Cr3MoN2 (Imm2) / MACE-MPA-0 (machine-learned potential) / unit cell volume (12 atoms): 123.5 Å³
LaYAl2O6 (R32) / MACE-MPA-0+D3(BJ) (machine-learned potential) / unit cell volume (hexagonal axes, Z = 3): 317.8 Å³
PdVSe4 (C2/m) / r²SCAN+rVV10 / unit cell volume (Z = 2): 246.4 Å³ / volume per atom: 20.53 Å³
trigonal V6AlSn (P-3, #147) / DFT (PBEsol) / unit cell volume: 338.9 Å³ / number of formula units Z: 3
tetragonal InB4P3As2 (I-4m2, #119) / DFT (PBEsol) / unit cell volume: 306.6 Å³ / number of atoms in the cell: 20 / volume per atom: 15.33 Å³
tetragonal Ba2HfO4 (I4/mmm, #139) / r²SCAN+SOC / unit cell volume (Z = 2): 233.9 Å³
tetragonal MgBeTe2 (I-42d, #122) / r²SCANh / unit cell volume (Z = 4): 441.8 Å³
rock-salt LaS (Fm-3m, #225) / DFT (PBEsol) / unit cell volume (8 atoms): 195.4 Å³ / volume per atom: 24.43 Å³
monoclinic Hf2AlSi2 (C2/m, #12) / hybrid DFT (HSE06) / unit cell volume (Z = 2): 166.8 Å³
orthorhombic MoPd2 (Immm, #71) / EAM (force field) / unit cell volume (Z = 2): 95.06 Å³
monoclinic Ga2AlP3 (Cc, #9) / DFT (r2SCAN) / unit cell volume (Z = 4): 488.7 Å³ / volume per atom: 20.36 Å³
LiAgCl2 (I41/amd) / DFT-LDA / unit cell volume (Z = 4): 283.9 Å³ / volume per atom: 17.74 Å³
YSc2Ge6SbTe12 (P-1) / DFT (r2SCAN) / unit cell volume: 671.0 Å³ / number of atoms in the cell: 22 / volume per atom: 30.50 Å³
wolframite-type MgWO4 (P2/c) / DFT (r2SCAN) / unit cell volume: 131.6 Å³ / number of formula units Z: 2
monoclinic Sr6Te3Se2S (C2/m, #12) / r²SCAN+rVV10 / unit cell volume (24 atoms): 792.2 Å³ / volume per atom: 33.01 Å³
orthorhombic Ni4B3 (Pnma, #62) / DFT (PBEsol) / unit cell volume: 228.2 Å³ / number of formula units Z: 4 / volume per atom: 8.150 Å³
Rb6BiAsS8 (P-43m) / MACE-MPA-0+D3(BJ) (machine-learned potential) / unit cell volume (Z = 1): 508.5 Å³
HfSi3C4 (Amm2) / MACE-MPA-0 (machine-learned potential) / unit cell volume: 191.5 Å³ / number of formula units Z: 2 / volume per atom: 11.97 Å³
rhombohedral GaTlF6 (R-3, #148) / DFT (PBEsol) / unit cell volume (hexagonal axes, 24 atoms): 324.6 Å³ / volume per atom: 13.52 Å³
cubic SiGa (Fm-3m, #225) / PET-OMAD-S (machine-learned potential) / unit cell volume: 138.1 Å³ / number of formula units Z: 4
monoclinic BaSnS2 (P21/c, #14) / vdW-DF-cx / unit cell volume: 448.8 Å³ / number of atoms in the cell: 16
rhombohedral Sc2InAlN4 (R-3m, #166) / DFT (r2SCAN) / unit cell volume (hexagonal axes): 263.4 Å³ / number of formula units Z: 3
monoclinic ordered Ge0.5Si1.5C3 (Cm, #8) / PET-MAD-S 1.6 (machine-learned potential) / unit cell volume: 194.8 Å³ / number of atoms in the cell: 20 / volume per atom: 9.738 Å³
Ti3V2B6 (Cmmm) / DFT (r2SCAN) / unit cell volume (Z = 2): 206.8 Å³